## CoMnP (Pnma), single tin impurity atom
r2SCAN meta-GGA results
remark: it replaces P; with a chemical potential of -1.55 eV for the replaced atom
solution energy relative to the elemental solute: 1.79 eV

## COSCl$_2$ (P2$_1$/c)
r²SCAN+rVV10 results
conduction-band effective mass at 18° from [101]: 1.1 m_0
effective mass of electrons along the crystallographic b axis: 2.9 m_0
conduction-band effective mass at 8° from [10$\bar{1}$]: 5.1 m_0